Calculated properties

compound  symmetry  system  functional  remark  result
tetragonal MgSnSb₂  I4̄2d, tetragonal  -  r2SCAN+rVV10  -  frequency of the highest phonon mode 266 1/cm; highest long-wavelength LO phonon frequency ω_LO 266 1/cm; phonon band center 143 1/cm; first-moment Debye temperature 274 K; largest phonon DOS gap 59 1/cm; zero-point energy correction 26.6 meV/atom
orthorhombic Cd₂OSe (100)  Pnma, orthorhombic  12.0 Å thin film  DFT (r2SCAN)  -  surface energy σ 0.50 J/m2
orthorhombic LaMgTe₂  Amm2, orthorhombic  -  r2SCAN+rVV10  -  stiffness matrix element C11 85.1 GPa; stiffness matrix element C12 38.4 GPa; stiffness matrix element C13 40.7 GPa; stiffness matrix element C22 102 GPa; stiffness matrix element C23 23.3 GPa; stiffness matrix element C33 49.2 GPa
tetragonal Ti₄SiB  P4/mcc, tetragonal  -  DFT (r2SCAN)  -  Re(ε) at 633 nm 5.6; dielectric loss factor ε″ at 633 nm wavelength 18
tetragonal zinc germanium arsenide  P4̄m2, tetragonal  conduction-band electrons  r2SCAN with spin–orbit coupling  The undoped crystal's own electrons and holes change the coefficient by 10 μV/K or more up to 10¹⁹ per cm³ at 300 K, up to 10²⁰ at 600 K and up to 10²⁰ at 900 K, and the second set's often at heavier doping and lower temperature too. Those values hang on the overlap, and on giving electrons and holes the same relaxation time. r2SCAN can close a real gap  maximum S²σ/τ at 300 K 3.9 ×10¹⁰ W/(m K² s); maximum S²σ/τ at 600 K 18 ×10¹⁰ W/(m K² s); maximum S²σ/τ at 900 K 40 ×10¹⁰ W/(m K² s)
hexagonal YPdSn  P6̄2m, hexagonal  -  DFT (r2SCAN)  -  absorption cross section per particle volume (C_abs/V) for a small sphere immersed in water, 400 to 700 nm 14 μm²/μm³; absorption cross section per particle volume (C_abs/V) for a small sphere immersed in water, 700 to 1350 nm 3.3 μm²/μm³
PdGeO4  C2/m  O vacancy, site 4i at 0.11 0 0.38  r2SCAN+rVV10 with HSE06 band edges  further charges may be stable  zero-phonon transition energy for hole capture by the q = 0 defect 1.92 eV; Franck-Condon shift d_FC for capture of a hole by a center of charge 0 0.57 eV; mean phonon energy ħω for hole capture at q = 0 45 meV; lower-bound estimate of the Huang–Rhys parameter S for hole trapping in charge state 0 12.8; classical hole capture barrier (q = 0) 0.79 eV; free-to-bound emission peak (radiative hole capture, initial q = 0) 1.35 eV
rhombohedral MnIn₄SnS₈  R3m, rhombohedral  -  r2SCAN with spin–orbit coupling  -  Sn orbital magnetic moment (spin quantization axis along a) -0.002 μB